1. rhombohedral V4TiC5 (R-3m): DFT-PBEsol cell volume V (hexagonal axes) 268.1 Å³, number of formula units Z 3
2. L12 PdCu3 (Pm-3m): EAM (force field) cell volume 50.67 Å³, number of formula units Z 1, volume per atom 12.67 Å³
3. α-quartz GeO2 (P3221): DFT-PBE volume of the conventional unit cell 129.4 Å³, number of formula units Z 3
4. orthorhombic Sn2Hg3Se2Te3 (Imm2): DFT-PBEsol volume of the unit cell 533.3 Å³, number of formula units Z 2
5. triclinic Bi3NbO5 (P-1): r²SCAN+rVV10 cell volume (Z = 8) 1287 Å³, volume per atom 17.88 Å³
6. U2Ir2In (P4/mbm): DFT-r2SCAN (remark: doubtful) volume of the conventional unit cell 211.7 Å³, number of formula units Z 2
7. monoclinic Ta2NbPN2 (Pm): MACE-MPA-0 (machine-learned potential) volume of the conventional unit cell 81.19 Å³, number of atoms in the cell 6, volume per atom 13.53 Å³
8. orthorhombic PrGaSi (Cmcm): DFT-r2SCAN unit cell volume 294.2 Å³, number of atoms in the cell 12
9. monoclinic PbSnZn2Te4 (C2/m): PET-MAD-S 1.6 (machine-learned potential) conventional cell volume 449.9 Å³, number of formula units Z 2
10. monoclinic GaAl5P5As (Cm): DFT-PBEsol unit cell volume 498.6 Å³, number of formula units Z 2, volume per atom 20.77 Å³
11. rock-salt LaTe: DFT-PBE unit cell volume (8 atoms) 273.0 Å³
12. orthorhombic K2CuNbS4 (Fddd): vdW-DF-cx unit cell volume (Z = 8) 1634 Å³
13. cubic AuInPtSn (F-43m): revPBE unit-cell volume 330.3 Å³, number of formula units Z 4
14. Mg2Cu (P-3m1): EAM (force field) volume of the unit cell (Z = 2) 115.5 Å³, volume per atom 19.26 Å³
15. MnIr2Au2Al (P4mm): DFT-r2SCAN volume of the conventional unit cell (Z = 1) 90.72 Å³
16. HfZrNb2O8 (I-42m): DFT-PBEsol cell volume V 254.6 Å³, number of atoms in the cell 24, volume per atom 10.61 Å³
17. PbSb2O6 (P-31m): r²SCAN+rVV10 cell volume 130.7 Å³, number of atoms in the cell 9
18. triclinic Sr17Ta10S42 (P1): r²SCAN+rVV10 volume of the unit cell (69 atoms) 1773 Å³
19. Sr3GaAl (Pmmn): DFT-r2SCAN conventional cell volume (10 atoms) 376.8 Å³, volume per atom 37.68 Å³
20. rhombohedral Pt3InSn (R-3m): DFT-r2SCAN unit-cell volume (hexagonal axes) 572.4 Å³, number of formula units Z 6
21. orthorhombic Pt2GaSi (Pmmn): DFT-r2SCAN unit-cell volume 130.6 Å³, number of atoms in the cell 8, volume per atom 16.32 Å³
22. monoclinic Ce6Os2Pb (C2/m): DFT-r2SCAN volume of the unit cell 466.9 Å³, number of atoms in the cell 18
23. tetragonal Ta3VMo4 (P4/mmm): DFT-r2SCAN cell volume V 128.6 Å³, number of formula units Z 1
24. monoclinic CsRb2InBr4 (P2/m): DFT-r2SCAN unit-cell volume (Z = 1) 336.8 Å³